tetragonal RbK₂PtO₄ (I4̄m2) by r2SCAN -> energy above the hull (EAH) 3 meV/atom, cohesive energy E_c 3.66 eV atom⁻¹, density 4.76 g/cm^3, formation energy per atom including spin-orbit coupling -1.232 eV atom⁻¹
monoclinic LuRu₃O₉ (P2₁/m) by r2SCAN shifted to the HSE06 gap -> n_∞ 3.53, optical permittivity ε_opt 12.5, n(589 nm) 4.37, zero-frequency electronic birefringence Δn(0) 0.647, refractive-index anisotropy at 589 nm 0.704, energy at which direct absorption first reaches 1 per micrometre 1.52 eV
monoclinic As₄Se₅ (P2₁/m), at the lattice parameters of As₄S₅ by rVV10 -> lowest q = 0 optical phonon frequency ν_opt (minus sign if imaginary) 16.34 cm⁻¹
Ca2MgI6 (P-31m) by r2SCAN+rVV10 -> m_e* (DOS) 1.4 m₀, 300 K effective density of conduction-band states N_C 4.1e+19 cm⁻³, energy of the next conduction band above the lowest one 0.48 eV, effective mass (holes) 0.93 m₀, valence-band density-of-states effective mass 1.4 m₀, effective density of states in the valence band at 300 K 4e+19 cm⁻³
Y₀.₅Ca₀.₅PtGe₂ (Immm), random mixed crystal by r2SCAN -> enthalpy of mixing -2.9 meV/atom, interaction parameter Ω -0.046 eV per shared site, density 8.62 g/cm^3, volume in excess of the Vegard's law prediction 0.0 %
monoclinic CdGeAsP (Cc), substitutional antimony on the germanium site (Sb_{Ge}), in the growth regime where the defect forms most readily by r2SCAN with HSE06 band edges -> E_form at the VBM (q = +1) 0.31 eV, E_form at the VBM (q = 0) 1.33 eV
rhombohedral Ag₂RhCl₆ (R3̄), ultrathin sheet, 1L nanosheet by r2SCAN+D3(BJ) -> enthalpy of formation -0.66 eV atom⁻¹
tetragonal Y₂ZnGeN₄ (I4̄) by PBEsol -> static dielectric constant ε_0 12.7